DFT results

Mg-Ir-Ga compound MgIrGa [I4mm]; optB88-vdW; density of electronic states g(E) within roughly 0.2 eV on either side of the Fermi level: 0.398 states/eV per atom; mean Fermi speed: 3.496 10⁵ m/s
molybdenum oxytrichloride (MoOCl3) [P21/c]; HSE06; largest magnitude of the magnetisation integrated over one Mo-centred atomic sphere: 0.38 μB
(101) CaFe2O4-type calcium gallate surface, outermost layer O (out of GaO), subsurface O, Ga (out of GaO) and Ca; r2SCAN; shift of the outer O atoms toward the vacuum, relative to the slab midplane: -0.18 Å
Gd-Tl compound Gd2Tl [P63/mmc]; r2SCAN; shear modulus: 26.6 GPa; Young's modulus of elasticity: 68.6 GPa; transverse contraction ratio: 0.29; calculated density: 9.89 g/cc; inverse volume compressibility: 53.5 GPa; elastic anisotropy (universal index): 0.34